compound & symmetry & method & result \\
\hline
PdAuZn5 intermetallic & P4/mmm & r2SCAN & bare intraband plasma frequency ħω_p 7.96 eV; minimum unscreened plasma energy over polarizations 6.66 eV; energy of the lowest plasmon mode 11.71 eV; localized surface plasmon resonance quality factor −ε_1/ε_2 at 633 nm 1.4; solar absorptivity of the opaque material 19 %; daylight transmission at 10 nm thickness 31 % \\
CaY3Se4 & I4/mmm & r2SCAN & bare intraband plasma frequency ħω_p 4.92 eV; minimum unscreened plasma energy over polarizations 3.17 eV; energy of the lowest plasmon mode 2.34 eV; optical transparency window width ΔE above the plasmon 0.00 eV; localized surface plasmon resonance quality factor −ε_1/ε_2 at 633 nm 2.1; solar absorptivity of the opaque material 37 % \\
Pd3Ag2Sn intermetallic & Cmmm & r2SCAN & bare intraband plasma frequency ħω_p 5.68 eV; minimum unscreened plasma energy over polarizations 4.53 eV; localized surface plasmon resonance quality factor −ε_1/ε_2 at 633 nm 0.41; solar absorptivity of the opaque material 34 %; daylight transmission at 10 nm thickness 29 %; width of the hyperbolic region 0.00 eV \\
AcPd4Cd intermetallic & F-43m & r2SCAN & bare intraband plasma frequency ħω_p 3.73 eV; energy of the lowest plasmon mode 10.28 eV; solar absorptivity of the opaque material 43 %; daylight transmission at 10 nm thickness 20 %; average interband ε₂ between 800 and 2500 nm 29 \\
CaY4Se5 (calcium yttrium selenide) & I4/m & r2SCAN & bare intraband plasma frequency ħω_p 5.06 eV; minimum unscreened plasma energy over polarizations 4.70 eV; energy of the lowest plasmon mode 2.40 eV; optical transparency window width ΔE above the plasmon 0.04 eV; localized surface plasmon resonance quality factor −ε_1/ε_2 at 633 nm 2.0; solar absorptivity of the opaque material 36 % \\
Y8P3NSe4 & R-3m & r2SCAN & bare intraband plasma frequency ħω_p 3.47 eV; minimum unscreened plasma energy over polarizations 2.72 eV; energy of the lowest plasmon mode 16.59 eV; solar absorptivity of the opaque material 59 %; daylight transmission at 10 nm thickness 75 %; width of the hyperbolic region 0.05 eV \\
Ti2RhPt & P4/mmm & r2SCAN & bare intraband plasma frequency ħω_p 4.99 eV; minimum unscreened plasma energy over polarizations 4.93 eV; energy of the lowest plasmon mode 12.12 eV; localized surface plasmon resonance quality factor −ε_1/ε_2 at 633 nm 0.16; solar absorptivity of the opaque material 40 %; daylight transmission at 10 nm thickness 22 % \\
Pt4SnSb3 (platinum tin antimonide) & Pmm2 & r2SCAN & bare intraband plasma frequency ħω_p 5.42 eV; minimum unscreened plasma energy over polarizations 5.15 eV; localized surface plasmon resonance quality factor −ε_1/ε_2 at 633 nm 0.59; solar absorptivity of the opaque material 31 %; daylight transmission at 10 nm thickness 24 %; average interband ε₂ between 800 and 2500 nm 44 \\
Ba2MgIn4Sn3 intermetallic & P-4m2 & r2SCAN & bare intraband plasma frequency ħω_p 4.04 eV; minimum unscreened plasma energy over polarizations 1.23 eV; energy of the lowest plasmon mode 10.75 eV; localized surface plasmon resonance quality factor −ε_1/ε_2 at 633 nm 0.12; solar absorptivity of the opaque material 38 %; daylight transmission at 10 nm thickness 20 % \\
ScZrNi & Pnma & r2SCAN & bare intraband plasma frequency ħω_p 2.59 eV; minimum unscreened plasma energy over polarizations 2.19 eV; energy of the lowest plasmon mode 14.57 eV; solar absorptivity of the opaque material 48 %; daylight transmission at 10 nm thickness 26 %; width of the hyperbolic region 0.00 eV \\
ScHf3N (scandium hafnium nitride) & Pmn2_1 & r2SCAN & bare intraband plasma frequency ħω_p 1.93 eV; minimum unscreened plasma energy over polarizations 1.49 eV; energy of the lowest plasmon mode 15.92 eV; solar absorptivity of the opaque material 47 %; daylight transmission at 10 nm thickness 27 %; width of the hyperbolic region 0.00 eV \\
Y2MgCu2 intermetallic & Immm & r2SCAN & bare intraband plasma frequency ħω_p 4.41 eV; minimum unscreened plasma energy over polarizations 3.14 eV; energy of the lowest plasmon mode 12.18 eV; localized surface plasmon resonance quality factor −ε_1/ε_2 at 633 nm 0.76; solar absorptivity of the opaque material 35 %; daylight transmission at 10 nm thickness 37 % \\